| Compound | Space group | Theory | Remark | Result |
|---|---|---|---|---|
| Zr4C2SbS | P-6m2 | PET-OMat-S (machine-learned potential) | - | unit-cell volume 134.2 Å³; number of atoms in the cell 8 |
| HfSn5Se12 | C2, No. 5 | SG4 | doubtful: it relaxed to a cell whose proportions differ from the given one's by over 8% | cell volume 1294 Å³; number of formula units Z 2; volume per atom 35.95 Å³ |
| GaBN2 | P3m1, No. 156 | PET-OMAD-S (machine-learned potential) | - | unit cell volume (4 atoms) 34.34 Å³; volume per atom 8.585 Å³ |
| Li4BrCl3 | Pm-3m | GGA-PBEsol | - | unit cell volume 137.5 Å³; number of formula units Z 1 |
| PdNi3Si4 | Amm2, No. 38 | optPBE-vdW | - | unit cell volume 203.2 Å³; number of atoms in the cell 16; volume per atom 12.70 Å³ |
| Sc2TiN2 | P-3m1, No. 164 | r²SCAN+D4 | - | unit cell volume 65.00 Å³; number of formula units Z 1 |
| Nb2CrRu | Fm-3m, No. 225 | vdW-DF-C09 | - | cell volume 240.1 Å³; number of formula units Z 4; volume per atom 15.00 Å³ |
| CoAlB | Pmmm | r²SCAN | - | cell volume V (12 atoms) 116.2 Å³ |
| ZnGeO2 | P4/nmm, No. 129 | LDA | - | cell volume 101.4 Å³; number of atoms in the cell 8; volume per atom 12.68 Å³ |
| LiTl4F5 | P-1 | r²SCAN+rVV10 | - | cell volume V (20 atoms) 389.0 Å³; volume per atom 19.45 Å³ |
| AgHg2GaSe4 | I-42m, No. 121 | GGA-PBEsol | - | conventional cell volume 424.1 Å³; number of formula units Z 2 |
| HfRh4In2Si | P4/mmm, No. 123 | MACE-MPA-0 (machine-learned potential) | - | conventional cell volume (Z = 1) 127.5 Å³ |
| Pb2TeSe | Pmc21 | rVV10 | - | unit cell volume 268.0 Å³; number of formula units Z 2 |
| alpha-zinc diphosphide | - | r²SCAN+rVV10 | - | cell volume 466.8 Å³; number of atoms in the cell 24; volume per atom 19.45 Å³ |
| RhGe2 | Fm-3m, No. 225 | HSE | - | cell volume (12 atoms) 202.3 Å³; volume per atom 16.86 Å³ |
| Cu8Ga | I4/mmm, No. 139 | SevenNet-l3i5 (machine-learned potential) | - | unit-cell volume (18 atoms) 218.7 Å³ |